Computed values

When tetragonal Hf1 P1 Ta2 in I-4 is calculated with r²SCAN, the conventional cell volume (32 atoms) is 545.9 Å³.
We ran OFR2 on trigonal C2 Nb3 Sn2 Ti1 in P3m1 and found that its volume of the conventional unit cell (8 atoms) is 123.6 Å³.
When Ca3Ni3Zn in Cmcm is calculated with r2SCAN+rVV10, the unit cell volume is 543.2 Å³ and the number of formula units Z is 4.
We ran LAK on KTaN2 in I-42d and found that its unit cell volume (16 atoms) is 298.7 Å³.
We ran r²SCAN on hexagonal Ga1 P2 Zr6 in P-62m and found that its cell volume V (9 atoms) is 174.2 Å³.
When trigonal Al4 S1 Se3 in P3m1 is calculated with PBE+D3(BJ) (remark: doubtful), the unit cell volume is 190.4 Å³ and the number of formula units Z is 1.
We ran GGA-PBEsol on cubic Ge1 Pt1 in F-43m and found that its cell volume V (8 atoms) is 174.9 Å³.
We ran optB88-vdW on LiSnBr3 in P21/m and found that its cell volume is 313.8 Å³ and its number of atoms in the cell is 10.
When tetragonal Bi1 N1 Th1 Zn1 in P4/nmm is calculated with r²SCAN, the cell volume V (8 atoms) is 176.6 Å³ and the volume per atom is 22.08 Å³.
We ran GGA-PBEsol on hexagonal Hf3 Mo2 N6 W1 in P-62m and found that its unit cell volume is 126.9 Å³, its number of formula units Z is 1 and its volume per atom is 10.58 Å³.
When monoclinic Bi1 Cl5 Zn1 in C2/c is calculated with r2SCAN+rVV10, the volume of the unit cell is 819.6 Å³, the number of formula units Z is 4 and the volume per atom is 29.27 Å³.
When orthorhombic Au1 Cu2 in Cmcm is calculated with EAM (force field), the unit-cell volume (Z = 4) is 164.0 Å³.
We ran PET-OMAD-S (machine-learned potential) on Li3NbO4 in I4/mmm and found that its cell volume V (Z = 2) is 141.6 Å³.
When orthorhombic Al3 Co2 Fe4 Si3 in Imm2 is calculated with MACE-MPA-0 (machine-learned potential), the cell volume is 259.0 Å³ and the number of formula units Z is 2.
When trigonal As2 Ni2 Zr1 in P-3m1 is calculated with HSE, the conventional cell volume is 79.48 Å³ and the number of formula units Z is 1.
When ZnO in F-43m is calculated with r2SCAN+rVV10, the unit cell volume is 94.13 Å³ and the number of atoms in the cell is 8.